At the rev-vdW-DF2 level, a neutral palladium vacancy defect (VPd) in tetragonal Pd4Au3Al [I4/mmm] (32-atom host supercell, chemical potentials taken from the elemental phases) (remark: doubtful: it includes the strain energy of another functional's geometry) shows a defect formation enthalpy ΔHf of 1.1 eV.
According to MACE-MPA-0 (machine-learned potential), a neutral barium vacancy defect (VBa) (site 1 of 2) in monoclinic Ba4AgGe [C2/c] (24-atom host supercell, chemical potentials taken from the elemental phases) has a defect formation enthalpy ΔHf of 0.5 eV.